We ran DFT (r2SCAN) on the (10-11) surface of Y3Mg2TiS8 (R-3m) (ending in half a plane of Y over Mg, from the bulk band edges) and found that its surface electron affinity (EA) is 3.5 eV.
When Li2Ba2SbBi (P-6m2) is calculated with DFT (LDA), the mean atomic volume is 30 Å^3/atom.
We ran DFT (r2SCAN) on TiRhPdGa (I-4m2) and found that its 4s-projected electron count per Ga site in the occupied bands is 1.2, its DOS-weighted average of E − EF over occupied Ga 4s states is -7.50 eV, its 4p-projected electron count per Ga site in the occupied bands is 2.4 and its DOS-weighted average of E − EF over occupied Ga 4p states is -3.78 eV.
When Zr3SnO8 (I-42m) is calculated with r²SCAN shifted to the HSE06 gap, the direct absorption onset at α = 1 μm⁻¹ is 5.63 eV, the theoretical onset energy in excess of the band gap Eg is 0.13 eV, the direct absorption onset at α = 10 μm⁻¹ is 5.78 eV, the direct contribution to the absorption coefficient at 589 nm is 0.00 per μm and the ideal PCE at 0.5 μm absorber thickness (direct transitions only) is 0.0 %.
When full-Heusler YPd2Bi is calculated with MGGAC, the average DOS within approximately ±0.4 eV of the Fermi level is 0.284 states/eV per atom.
We ran PET-OMAD-S (machine-learned potential) on PtAgIn6 (P-6m2) (remark: without LO-TO splitting) and found that its maximum zone-center phonon frequency (no LO-TO splitting) is 152 cm^-1.
We ran r²SCAN+U on LiRaFeF6 (P312) and found that its theoretical E_gap is 4.0 eV.
We ran hybrid DFT (HSE06) on Rb2NaUCl8 (P2/m) and found that its largest unsigned sphere-projected magnetic moment among uranium sites is 1.06 Bohr magnetons.